1. Zn2P2S6 (space group C2/m), at 300 K: r2SCAN+rVV10 lattice thermal conductivity (a) 1.7 W/(m K), lattice thermal conductivity (b) 1.6 W/(m K), lattice thermal conductivity (c) 1.4 W/(m K)
2. Sr3In2Ge4 (space group C2/m): r2SCAN colour CIELAB (L*) 77, colour CIELAB (a*) 0.00, colour CIELAB (b*) -2, colour CIELAB (C*) 2
3. C7H16F3NO3S (space group P-1), at 0.5 GPa: HSE06+D3 longest distance from S to its first shell of neighbours 1.439 Å, change in volume -4.454 %
4. Ca4ScS5 (space group I4/mmm): r2SCAN states at the Fermi level per eV per atom of its element (Ca 3d) 0.12, states at the Fermi level per eV per atom of its element (Sc 3d) 1.27, states at the Fermi level per eV per atom of its element (S 3p) 0.025
5. 3C-silicon carbide (space group F-43m), (111) plane strained biaxially by +2%: PBEsol mean electron mass 0.29 m_e; vs measured: unstrained SiC (cubic, F-43m): electron mass = 0.345 m_e (average mass at X valley)
6. La3YAl4 (space group P4/mmm): r2SCAN interband ε2 (0.5 eV) 13, interband ε2 (0.75 eV) 26, interband ε2 (1 eV) 40, interband ε2 (1.25 eV) 44, interband ε2 (1.5 eV) 42, interband ε2 (2 eV) 25
7. PbBiO2I (space group Cmcm): r2SCAN shifted to the HSE06 gap with spin–orbit coupling refractive index at 589 nm (along a) 2.76, refractive index at 589 nm (along b) 2.58, refractive index at 589 nm (along c) 2.78
8. CaZrI6 (space group C2/c): r2SCAN+rVV10 electrons per atom (filled shells, Zr 4d) 2.6, electrons per atom (filled shells, I 5p) 5.4, band centre from the valence band top (filled shells, I 5p) -1.54 eV
9. HgZn4Te5 (space group I-4m2), shear strain of +3.6% between the [100] and [001] directions: Stillinger-Weber (force field) lowest optical phonon at the zone centre (negative if imaginary) 37.43 cm⁻¹
10. cubic CdSe (110) on top of tetragonal PbTiO3 (100): r2SCAN+rVV10 work of separation 0.59 J/m², shortest distance across 2.28 Å, interface dipole 0.63 eV
11. gamma-calcium orthogermanate: HSE06, of the electrons alone, at long wavelengths birefringence 0.046, refractive index 1.692
12. La2NSeF (space group C2/m): r2SCAN nearest neighbours (La–N) 2.34 Å, nearest neighbours (La–F) 2.51 Å, nearest neighbours (La–Se) 3.09 Å